C6H4AgN3O3 (No. 2) was studied in HSE06, where its calculated energy gap equals 3.27 eV.

Within PBEsol, RaAs<sub>2</sub>O<sub>6</sub> (No. 162) is found to have a calculated energy gap of 3.28 eV.

tetradymite-type Bi2Te2Se (R-3m) was studied in HSE06+D3, where its calculated energy gap equals 0.64 eV. When it is measured, the band gap is 0.3 eV.

CaBaSi<sub>4</sub> (No. 20) was studied in HSE06, where its calculated energy gap equals 0.00 eV.